Calculations on PbScO2F (P4mm) with r2SCAN yield an O 2p PDOS per atom integrated over occupied states of 5.0, a DOS-weighted average of E − E_VBM over occupied O 2p states of -2.00 eV, a F 2p PDOS per atom integrated over occupied states of 5.6 and a DOS-weighted average of E − E_VBM over occupied F 2p states of -4.61 eV.
With r2SCAN, we obtain for LaAuZnAl2 (I-4m2) an average volume of lanthanum atoms by Bader partitioning of 23.0 Å³, an average volume of gold atoms by Bader partitioning of 30.4 Å³, an average volume of zinc atoms by Bader partitioning of 20.5 Å³ and an average volume of aluminum atoms by Bader partitioning of 14.5 Å³.